First-principles data

CsNpAu₂Sb₂ in No. 164; r2SCAN+rVV10; unit cell volume (Z = 1) 183.6 Å³; volume per atom 30.60 Å³
CaMgAsCl in No. 166; rev-vdW-DF2; unit cell volume (hexagonal axes) 586.8 Å³; number of formula units Z 6
LiAgHgSiSe₃Te in No. 1; GGA-PBEsol; unit cell volume 204.1 Å³; number of atoms in the cell 8; volume per atom 25.51 Å³
Ru7Ir in P4/mmm; GGA-PBEsol; unit cell volume 111.3 Å³; number of atoms in the cell 8; volume per atom 13.92 Å³
Zr₃TiO₈ in No. 221; rigid-ion Morse (force field); unit cell volume (12 atoms) 129.5 Å³
Ba₂Si₃O₈ in No. 4; rigid-ion Morse (force field); unit cell volume (52 atoms) 835.0 Å³; volume per atom 16.06 Å³
Rh₂ZnMg in No. 123; AM05; unit cell volume 55.60 Å³; number of atoms in the cell 4
La₂S₃ in No. 12; r²SCAN; unit cell volume 635.0 Å³; number of atoms in the cell 20
Ca2Cu3Sb in R-3m; MACE-MPA-0 (machine-learned potential) (remark: doubtful: it relaxed to a cell whose proportions differ from the given one's by over 8%); unit cell volume (hexagonal axes, Z = 3) 362.7 Å³
In₃Sb₃SeTe₈ in No. 8; PBE+D3; unit cell volume 949.2 Å³; number of atoms in the cell 30
Ba₂Ni₃ in No. 164; r²SCAN; unit cell volume (5 atoms) 139.1 Å³
FePdTe4 in P2/m; SevenNet-0 (machine-learned potential); unit cell volume (6 atoms) 147.5 Å³
SrCaOsH₆ in No. 216; MACE-MPA-0 (machine-learned potential); unit cell volume (36 atoms) 418.7 Å³
CaPd4In2 in P42/mnm; PET-OMAD-S (machine-learned potential); unit cell volume 264.1 Å³; number of atoms in the cell 14; volume per atom 18.87 Å³
matlockite-type BaFCl in No. 129; WC; unit cell volume (6 atoms) 136.8 Å³
MoP in No. 194; r²SCAN; unit cell volume 57.78 Å³; number of formula units Z 2